Computed values

Calculations on Hᵢ in hexagonal InMo₃Te₃ (indium molybdenum telluride) in No. 176 with r2SCAN+rVV10 (remark: sensitive to the k-mesh, may include the filling of a band) yield a single-atom hydrogen binding energy in the host of -0.45 eV.